Al2Hg2Te5 [C2, monoclinic] by r2SCAN+rVV10 => cell volume V (18 atoms) 585.5 Å³
AuInNi2Sn4 [P-3m1, trigonal] by HSE06 hybrid DFT => unit-cell volume 164.7 Å³, number of atoms in the cell 8
HNaS [P2_1/m, monoclinic] by DFT-LDA => cell volume V (6 atoms) 93.03 Å³
rhombohedral S [R-3, rhombohedral] by r2SCAN+D4 => cell volume (hexagonal axes) 424.3 Å³, number of atoms in the cell 18
Bi2Ge2Se3Te3 [Cm, monoclinic] by rVV10 => conventional cell volume (20 atoms) 640.2 Å³
B3In2Ir6Pb [P-62m, hexagonal] by r2SCAN meta-GGA => unit cell volume (24 atoms) 367.2 Å³
Ag2Ca2SrZn [C2/m, monoclinic] by HSE12 => unit cell volume (24 atoms) 667.7 Å³
BiInSb2Te6 [Pm, monoclinic] by r2SCAN+D3(BJ) => unit cell volume 329.1 Å³, number of atoms in the cell 10
Bi2InNbO7 [Imma, orthorhombic] by r2SCAN meta-GGA => unit cell volume 605.4 Å³, number of atoms in the cell 44, volume per atom 13.76 Å³
bcc Li by PET-OMat-S (machine-learned potential) => cell volume V 40.31 Å³, number of atoms in the cell 2
Cd2KMg2Sb3 [R-3m, rhombohedral] by r2SCAN+D4+SOC => conventional cell volume (hexagonal axes, 24 atoms) 725.1 Å³
Ag8Ba [Cmcm, orthorhombic] by DFT (PBEsol) => conventional cell volume (36 atoms) 778.7 Å³
O6Sc3Y [Pmn2_1, orthorhombic] by HSE06 hybrid DFT => cell volume V (20 atoms) 221.2 Å³
CN3Zr4 [I4/mmm, tetragonal] by HSE06 hybrid DFT => unit cell volume 194.1 Å³, number of atoms in the cell 16
Cd2Mg2ZnTe5 [R3m] by r2SCAN meta-GGA => unit-cell volume (hexagonal axes) 998.1 Å³, number of formula units Z 3, volume per atom 33.27 Å³
C2CeNi [Amm2, orthorhombic] by LAK => conventional cell volume (Z = 2) 110.6 Å³
Li2CdGeS4 [I-42m] by PET-MAD-S 1.6 (machine-learned potential) => unit cell volume 338.4 Å³, number of atoms in the cell 16, volume per atom 21.15 Å³
Au16C18PSZr36 [Pm, monoclinic] by r2SCAN meta-GGA => unit-cell volume 1216 Å³, number of formula units Z 1
Al2O6Ru [P-31m, trigonal] by r2SCAN meta-GGA => cell volume (9 atoms) 82.53 Å³, volume per atom 9.170 Å³
hexagonal CdSe by vdW-DF => conventional cell volume (Z = 2) 124.0 Å³, volume per atom 30.99 Å³
IrPd [P4/mmm] by DFT (PBEsol) => unit cell volume (2 atoms) 28.45 Å³
BiSb3SeTe5 [Cm] by DFT-LDA => conventional cell volume (Z = 2) 618.8 Å³
Co3Mn [P4/mmm, tetragonal] by MEAM (force field) => unit cell volume (4 atoms) 44.77 Å³, volume per atom 11.19 Å³
AlGaS8W2 [Cm, monoclinic] by HSE12s => volume of the unit cell 457.2 Å³, number of atoms in the cell 24, volume per atom 19.05 Å³